- CdI2-type hafnium ditelluride: r²SCAN+D3(BJ) conventional cell volume (Z = 1) 92.10 Å³
- Mg₂SeTe in No. 123: HSE unit cell volume 93.11 Å³, number of atoms in the cell 4
- Sc₂BiSbO₈ in No. 65: r²SCAN unit cell volume 296.4 Å³, number of atoms in the cell 24, volume per atom 12.35 Å³
- HfZnO₃ in No. 167: r²SCAN unit cell volume (hexagonal axes) 354.0 Å³, number of formula units Z 6, volume per atom 11.80 Å³